Simulation summary

Li6Er(BO3)3 in P2_1/c; DFT-r2SCAN; electron polaron level depth (E_CBM − ε_pol): 3.54 eV; self-trapping energy of the electron polaron: 0.86 eV